Formula  Symmetry  Functional  Remark  Result
Cu3Sc3SiSe8  P-4  PBEsol  -  unit-cell volume (15 atoms) 357.6 Å³
Cu3Pd  I4/mmm, no. 139  r2SCAN  -  unit-cell volume 99.12 Å³; number of atoms in the cell 8; volume per atom 12.39 Å³
HgMgO2  Amm2, no. 38  MACE-MPA-0 (machine-learned potential)  -  unit-cell volume 321.9 Å³; number of formula units Z 6
Mn2KCl6  P-31m, no. 162  PBE  -  unit-cell volume 251.8 Å³; number of atoms in the cell 9; volume per atom 27.98 Å³
InAs  P63/mmc  r2SCAN  -  unit-cell volume 93.16 Å³; number of formula units Z 2
Mg3TeO6  R-3  r2SCAN  -  unit-cell volume (hexagonal axes) 661.2 Å³; number of formula units Z 6
PtLi2H4  I4/mmm, no. 139  LDA  -  unit-cell volume 123.4 Å³; number of formula units Z 2
AlSi3C3N  P3m1, no. 156  r2SCAN  -  unit-cell volume (Z = 1) 82.88 Å³
MnCr2Ta  F-43m, no. 216  LDA  -  unit-cell volume 195.4 Å³; number of atoms in the cell 16; volume per atom 12.21 Å³
Ni6ZnAl  P-6m2  r2SCAN  -  unit-cell volume (8 atoms) 88.16 Å³; volume per atom 11.02 Å³
InZnCsAs2  P2_1/c, no. 14  HSE06+D3  -  unit-cell volume (Z = 4) 532.2 Å³
distrontium rhodate  I4/mmm, no. 139  r2SCAN  -  unit-cell volume (Z = 2) 191.2 Å³
tolovkite (IrSbS)  -  PBEsol  -  unit-cell volume 218.6 Å³; number of formula units Z 4
CaGeS2  Pm  r2SCAN  -  unit-cell volume 90.37 Å³; number of atoms in the cell 4; volume per atom 22.59 Å³
Nb3Pd  Pm-3n  SevenNet-0 (machine-learned potential)  -  unit-cell volume 141.7 Å³; number of formula units Z 2
CuGePS  Pca2_1, no. 29  r2SCAN  -  unit-cell volume 599.0 Å³; number of formula units Z 8; volume per atom 18.72 Å³
ZnNiLa2  Amm2, no. 38  SevenNet-l3i5 (machine-learned potential)  doubtful: it relaxed to a cell whose proportions differ from the given one's by over 8%  unit-cell volume (Z = 2) 201.7 Å³
sodium fluorotitanate  P-31m, no. 162  rMS-RPBEl  -  unit-cell volume 127.5 Å³; number of formula units Z 1; volume per atom 14.16 Å³
Al2NiY  Cmcm, no. 63  vdW-DF3-opt2  -  unit-cell volume (Z = 4) 281.6 Å³; volume per atom 17.60 Å³
Cs2Ag2TiS4  P42/mcm  r²SCAN+D4  -  unit-cell volume (Z = 2) 497.7 Å³
Ru3CoNi2Pt2  I4mm, no. 107  PBEsol  -  unit-cell volume (Z = 2) 203.1 Å³
Zn2CuNi12V  I4/mmm, no. 139  r2SCAN  -  unit-cell volume (32 atoms) 347.8 Å³; volume per atom 10.87 Å³
defect chalcopyrite cadmium gallium selenide  -  r2SCAN  -  unit-cell volume 365.4 Å³; number of formula units Z 2
Al2PAs  P-4m2, no. 115  PBEsol  -  unit-cell volume 86.62 Å³; number of formula units Z 1; volume per atom 21.65 Å³